Crystal, Space group, System, experimental value, Functional, Remark, Result
Au₃Ru, "Pm-3m, cubic", -, -, PET-OMat-S (machine-learned potential), -, softest optical mode frequency at q = 0 (negative if unstable) 78.81 cm⁻¹
HfPt₂Sc₂, "P-3m1, trigonal", -, -, PET-MAD-S 1.6 (machine-learned potential), -, formation energy from the elements -1.09 eV/atom
C₄H₆O₂S₄, "P-1, triclinic", -, -, r2SCAN+rVV10, -, hole effective mass at 17° from [101] 2.0 mₑ; hole effective mass at 22° from [11−1] 2.3 mₑ; hole effective mass at 19° from [1−1−1] 8.8 mₑ
Ga₂Te₅, "Cmc2₁, orthorhombic", -, -, r2SCAN+rVV10, -, ω_max 251 cm⁻¹; frequency of the uppermost LO branch as q → 0 251 cm⁻¹; first moment of the normalized phonon density of states 115 cm⁻¹; Debye temperature θD from the average phonon frequency 221 K; largest frequency gap in the phonon band structure 18 cm⁻¹; ZPE 21.4 meV per atom
Al₃Co₄Ti, "I4/mmm, tetragonal", -, -, DFT (r2SCAN), -, bulk modulus 176 GPa
B₂Ni₄PtS, "I4/mcm, tetragonal", -, -, DFT (r2SCAN), -, density 9.76 g/cc; formation energy with respect to competing phases 289 meV per atom; E_coh 5.02 eV/atom; DOS at EF 0.67 per eV per atom
Sc6Ag5Bi, Immm, -, -, DFT (r2SCAN), -, DOS(EF) 0.77 per eV per atom
Ca3YIn2, Pmc21, -, -, DFT (r2SCAN), -, average Bader volume of Ca 17.1 Å^3; average Bader volume of Y 23.1 Å^3; average Bader volume of In 55.5 Å^3
Ti3Mn8Sn5, Pm-3m, "double counting: fixed, bands: r2scan, kelvin: 600", -, "r2SCAN+DMFT at 600 K with a fixed double counting, paramagnetic", -, paramagnetic DMFT band gap 0.0 eV; DMFT local moment μ_loc (instantaneous) 2.94 Bohr magnetons
CH3O3PSn, P21/c, -, -, r2SCAN+rVV10, -, bulk modulus 18 GPa
MgRhSi₃, "Imm2, orthorhombic", -, -, DFT (r2SCAN), "metallic, and in good metals electrons carry most of the heat", bulk-to-shear modulus ratio 2.82; longitudinal wave speed cL 6.08 km/s; transverse sound velocity 2.98 km/s; average elastic wave velocity vm 3.35 km/s; TD 399 K; glass limit of κ_lat 1.1 W/m-K
Na2PdTeO6, P-31c, -, -, r2SCAN shifted to the HSE06 gap, -, zero-frequency electronic refractive index 2.09; high-frequency relative permittivity 4.36; 589 nm refractive index 2.18; double refraction at long wavelengths 0.220; birefringence Δn at 589 nm 0.268; Abbe number 14
CsDyTe₃Zn, "Cmcm, orthorhombic", -, -, r2SCAN+rVV10, -, one-dimensional rms displacement of Cs atoms at 298 K 0.158 angstrom; one-dimensional rms displacement of Dy atoms at 298 K 0.114 angstrom; one-dimensional rms displacement of Zn atoms at 298 K 0.132 angstrom; one-dimensional rms displacement of Te atoms at 298 K 0.115 angstrom
GaO₅RhSe, "P2₁2₁2₁, orthorhombic", no spin, -, r2SCAN+U+rVV10, -, formation energy from the elements -1.28 eV/atom
CeCuNTe, "P4/nmm, tetragonal", -, -, r2SCAN shifted to the HSE06 gap, -, zero-frequency electronic refractive index 3.95; high-frequency relative permittivity 15.6; 589 nm refractive index 3.69; double refraction at long wavelengths 0.013; birefringence Δn at 589 nm 0.205; threshold energy for direct absorption of 1 per micrometer 0.86 eV
L10 PdAu, P4/mmm, -, -, DFT (r2SCAN), -, Drude plasma frequency 6.59 eV; Fermi velocity vF (rms) 7.61 ×10⁵ m/s; ρλ 9.62 ×10⁻¹⁶ Ω m²; minimum plasma frequency 6.16 eV; largest intraband plasma frequency 6.80 eV; product of resistivity and electron mean free path along the most favourable axis 8.57 ×10⁻¹⁶ Ω m²
monoclinic HfO₂, -, barium-titanium pair (BaHf–TiHf), -, hybrid DFT (HSE06), -, complex binding energy (positive means attraction) for (Ba_Hf–Ti_Hf)′′ formed from Ba_Hf′′ + Ti_Hf× 0.79 eV; complex binding energy (positive means attraction) for (Ba_Hf–Ti_Hf)′′′ formed from Ba_Hf′′ + Ti_Hf′ 0.04 eV
CuLa₂Pt₄Zn₃, "P-4m2, tetragonal", -, -, DFT (r2SCAN), -, mean Bader effective charge QB of La 1.69 e; mean Bader effective charge QB of Pt -1.09 e; mean Bader effective charge QB of Cu 0.07 e; mean Bader effective charge QB of Zn 0.31 e
A7 P, "R-3m, rhombohedral", -, "P (white, I-43m): shear modulus = 1.77 GPa, Young's modulus = 4.61 GPa", DFT-PBEsol, -, average DOS within approximately ±0.2 eV of the Fermi level 0.207 states/eV per atom; mean Fermi speed 6.567 10⁵ m/s; Voigt–Reuss–Hill shear modulus 66.91 GPa; polycrystalline Young's modulus (Hill) 150.9 GPa; C11 187.9 GPa; C12 54.42 GPa
HfMg₂Pt₉, "P4/mmm, tetragonal", -, -, DFT (r2SCAN), -, 5d orbital population per Hf atom (occupied states) 3.0; occupied Hf 5d band centre relative to EF -3.79 eV; 5d orbital population per Pt atom (occupied states) 9.0; occupied Pt 5d band centre relative to EF -3.39 eV
Mg₂N₃Ta, "C2/m, monoclinic", -, -, r2SCAN+rVV10, -, conduction-band effective mass 0.41 mₑ
NbSe₈Sn₂Ti, "P3m1, trigonal", -2% biaxial strain in the (0001) plane, -, r2SCAN+D3(BJ), -, average volume per atom 23.5 Å^3/atom
C, "Fd-3m, cubic", substitutional cerium impurity (CeC), -, DD-RSH-CAM, -, FWHM at room temperature of the luminescence from electron capture by a centre of charge +1 0.45 eV
CoCu₂Sc₅, "Pbam, orthorhombic", -, -, DFT (r2SCAN), -, Drude plasma frequency 2.45 eV; Fermi velocity vF (rms) 2.32 ×10⁵ m/s; ρλ 20.2 ×10⁻¹⁶ Ω m²; minimum plasma frequency 1.73 eV; largest intraband plasma frequency 3.10 eV; product of resistivity and electron mean free path along the most favourable axis 13.9 ×10⁻¹⁶ Ω m²
R3m GeTe(11-20) on Cmcm Ta3N5(001), -, -, -, r2SCAN+rVV10 with HSE06 band edges, -, valence band step from Ta₃N₅ to GeTe 2.18 eV; conduction band step from Ta₃N₅ to GeTe 0.653 eV
CaLiO₆SbSi(001) slab, "P4₂/n, tetragonal", -, -, DFT (r2SCAN), -, surface energy 1.65 J/m2
C₁₅H₁₃ClNO₂PSe, "P-1, triclinic", -, -, r2SCAN+rVV10, -, E_hull 228 meV per atom; E_coh 4.99 eV/atom; density 1.71 g/cc
FeGeO₆Sb, "P4₂nm, tetragonal", -, -, r2SCAN+U, -, shortest Ge–O bond length 1.89 angstrom; shortest Sb–O bond length 1.98 angstrom; shortest Fe–O bond length 2.00 angstrom
La₃PSe₂, "P-3m1, trigonal", -, -, r2SCAN+rVV10, -, imaginary part of the interband dielectric function at 0.5 eV 0.79; imaginary part of the interband dielectric function at 0.75 eV 0.42; imaginary part of the interband dielectric function at 1 eV 0.56; imaginary part of the interband dielectric function at 1.25 eV 0.59; imaginary part of the interband dielectric function at 1.5 eV 0.80; imaginary part of the interband dielectric function at 2 eV 1.6
BHO₃Yb, "P2₁/c, monoclinic", -, -, DFT (r2SCAN), -, 2p orbital population per B atom (occupied states) 1.0; occupied B 2p band centre relative to EF -9.30 eV; 2p orbital population per O atom (occupied states) 4.5; occupied O 2p band centre relative to EF -7.76 eV
Ag₂In₂S₅Zn, "Cm, monoclinic", substitutional arsenic on the sulfur site (AsS), -, "the study of a defect (r2SCAN, along one configuration coordinate)", -, full width at half maximum of the defect emission at room temperature 0.26 eV; HR factor of the defect 10.1
CrO₃Sc, "Pnma, orthorhombic", at 300 K, -, r2SCAN+U, -, frequency at 50% cumulative lattice thermal conductivity for 100 nm grains 122 cm⁻¹; frequency at 90% cumulative lattice thermal conductivity for 100 nm grains 376 cm⁻¹